Calculated properties

Formula; Space group; Theory; Result
MoSi2-type Hf2Cu; I4/mmm; DFT-r2SCAN; "plasma frequency 3.5 eV; r.m.s. band velocity at the Fermi level 0.43 ×10⁶ m/s; spin-summed density of states at the Fermi energy 0.49 per eV per atom; λ 0.32; λtr 0.35; phonon energy at which the cumulative transport electron-phonon coupling reaches half its total 12 meV"
Ni2Ta; I4/mmm; PBEsol + SOC; "plasma energy ħω_p along a 4.3 eV; ħω_p,c 3.8 eV"
rock-salt ScSb; Fm-3m; DFT-r2SCAN; "plasma frequency 2.6 eV; r.m.s. band velocity at the Fermi level 0.69 ×10⁶ m/s; logarithmic average phonon frequency ω_log 18 meV; root-mean-square phonon energy ħω_2 weighted by electron–phonon coupling 22 meV; product λ⟨ω²⟩ of electron-phonon coupling strength and mean-square phonon energy 46 meV²; energy below which phonons contribute 50% of the EPC constant λ 25 meV"
GaTi2N MAX phase; -; DFT-r2SCAN; "plasma energy ħω_p along a 3.9 eV; ħω_p,c 3.6 eV"
In2Cu4TiSc; P4/mmm; DFT-r2SCAN; "plasma frequency 4.1 eV; r.m.s. band velocity at the Fermi level 0.60 ×10⁶ m/s; spin-summed density of states at the Fermi energy 0.27 per eV per atom; λ 0.20; λtr 0.22; phonon energy at which the cumulative transport electron-phonon coupling reaches half its total 14 meV"
MoB; I41/amd; DFT-r2SCAN; "plasma energy ħω_p along a 5.9 eV; ħω_p,c 4.8 eV"